Calculated properties

When Co2CuIn [P4/mmm] is calculated with PBEsol (remark: doubtful: it relaxed to a cell whose proportions differ from the given one's by over 8%; another spin order may be lower), the total spin moment is 2.29 μB/formula unit.